First-principles data

[r²SCAN+rVV10] C6H4N2O5 (P212121): H–O nearest-neighbor distance = 0.99 Å, C–H nearest-neighbor distance = 1.08 Å, O–N nearest-neighbor distance = 1.22 Å, C–O nearest-neighbor distance = 1.32 Å, minimum C–C interatomic distance = 1.37 Å
[r2SCAN] orthorhombic Tm2RuB6 (Pbam, No. 55): minimum B–B interatomic distance = 1.71 Å, Ru–B nearest-neighbor distance = 2.32 Å, Tm–B nearest-neighbor distance = 2.56 Å
[r²SCAN+rVV10] EuZn2Sb2 (P-3m1): Zn–Sb nearest-neighbor distance = 2.69 Å, Eu–Sb nearest-neighbor distance = 3.25 Å
[r2SCAN] SrCaSi (P-62m): Ca–Si nearest-neighbor distance = 3.05 Å, Sr–Si nearest-neighbor distance = 3.38 Å
[r2SCAN] orthorhombic Ti2Pd2Sn (Cmcm, No. 63): Ti–Pd nearest-neighbor distance = 2.70 Å, Pd–Sn nearest-neighbor distance = 2.83 Å
[r2SCAN] MoCo10B3 (Fm-3m): Co–B nearest-neighbor distance = 2.06 Å, Mo–Co nearest-neighbor distance = 2.37 Å
[r2SCAN] rhombohedral PdPtAg2 (R3m, No. 160): minimum Ag–Ag interatomic distance = 2.80 Å, minimum Pd–Pd interatomic distance = 2.80 Å, minimum Pt–Pt interatomic distance = 2.80 Å
[r2SCAN] Fe2Rh (P4/mmm): minimum Fe–Fe interatomic distance = 2.50 Å, Fe–Rh nearest-neighbor distance = 2.57 Å